Simulation summary

Task: estimate the HSE06 fit to orders result for spinel manganese ferrite (transition: Curie).
Answer: mean-field Curie temperature by the fit to orders in HSE06 710 K, Curie-Weiss temperature by the fit to orders in HSE06 -716 K, magnon bandwidth by the fit to orders in HSE06 95 meV and spin-wave stiffness by the fit to orders in HSE06 384 meV Å²
When MnFe2O4 (Fd-3m) is measured, the Curie-Weiss temperature is 580 K (spinel, polycrystal, magnetic susceptibility).